At the HSE06 level, the C<sub>Al</sub>–N<sub>O</sub> complex in α-Al<sub>2</sub>O<sub>3</sub> (space group R-3c) (remark: C_Al–N_O(+4) has rearranged away from the named sites; N_O(+4) may not be converged) shows a pairing energy for Fermi level at the valence band maximum (> 0 is attractive) of 1.71 eV.

At the r2SCAN level, Sb on Ge's site next to interstitial H in diamond-cubic Ge (space group Fd-3m) shows a pairing energy for Sb<sub>Ge</sub><sup>+</sup> + H<sub>i</sub><sup>-</sup> -> (Sb<sub>Ge</sub>–H<sub>i</sub>)<sup>0</sup> (> 0 is attractive) of 0.82 eV.

At the PBE0 level, Zr on Hf's site next to interstitial F in monoclinic HfO2 (space group P21/c) (remark: the host may rearrange around Zr_Hf–F_i(0); Zr_Hf–F_i can rearrange into a lower defect; the host may rearrange around F_i(0); F_i can rearrange into a lower defect) shows a pairing energy for Zr<sub>Hf</sub><sup>0</sup> + F<sub>i</sub><sup>0</sup> -> (Zr<sub>Hf</sub>–F<sub>i</sub>)<sup>0</sup> (> 0 is attractive) of 0.05 eV.

At the r2SCAN level, the P<sub>Ge</sub>–V<sub>O</sub> complex in alpha-quartz GeO<sub>2</sub> (remark: P_Ge–v_O(+3) has rearranged away from the named sites; P_Ge–v_O(+3) may not be converged) shows a pairing energy for P<sub>Ge</sub><sup>+</sup> + V<sub>O</sub><sup>2+</sup> -> (P<sub>Ge</sub>–V<sub>O</sub>)<sup>3+</sup> (> 0 is attractive) of -0.95 eV.